Computed values

With DFT (r2SCAN), we obtain for the lanthanum palladium indium germanide La2Pd4InGe3 in P-4m2 an energy above the hull (EAH) of 13 meV atom⁻¹, an energy of cohesion of 4.69 eV atom⁻¹, an electronic density of states at the Fermi level N(EF) of 0.55 per eV per atom, a bare linear specific-heat coefficient γb of 12.9 mJ/(mol K²) and a volumetric mass density of 8.52 g/cm³.
With DFT-PBEsol, we obtain for the rubidium lutetium selenide RbLuSe2 in R-3m a lowest ω_opt(Γ) (< 0 if imaginary) of 68.23 1/cm, a linear CTE α_avg (300 K) of 15.59 ppm/K, a linear thermal expansivity normal to the c-axis at 300 K of 13.32 ppm/K, a linear thermal expansion coefficient parallel to the c axis at 300 K of 20.11 ppm/K, an average Grüneisen parameter at 300 K of 1.347 and a Cp(300 K) of 99.00 J/(mol K).
Calculations on the calcium palladium phosphide Ca2Pd12P7 in P-3 with DFT (r2SCAN) yield an energy above the hull (EAH) of 25 meV atom⁻¹, an energy of cohesion of 4.36 eV atom⁻¹, an electronic density of states at the Fermi level N(EF) of 0.53 per eV per atom, a bare linear specific-heat coefficient γb of 26.5 mJ/(mol K²) and a volumetric mass density of 7.98 g/cm³.
With PBEsol+DMFT, we obtain for the (010) surface of nickel silicide Ni2Si in Pmmn (7.5 Å film) a γel of 5.433 mJ/(mol K²).